Ge1 Na4 O4 (P1̄), Sb-for-Ge substitution by HSE => ε(+/0) − Ev 3.40 eV, Ec − ε(+/0) 1.26 eV, ε(0/-) − Ev 3.47 eV, Ec − ε(0/-) 1.19 eV
C₁₄H₁₆Cl₂N₂O₆ (P1̄) by r2SCAN+rVV10 => electron effective mass along [100] 12 m₀
Mg1 O5 V2 (Cmcm) by r2SCAN+U => electron effective mass 5.70 m₀
Fe2 O6 Pa1 Ti1 (P1) by r2SCAN+U shifted to the HSE06 gap => computed E_onset − Eg 0.08 eV, energy at which direct absorption first reaches 10 per micrometre 3.28 eV, coefficient of direct absorption for 589 nm light 0.00 per μm, photovoltaic efficiency limit of a 0.5 μm film from direct optical transitions 13.6 %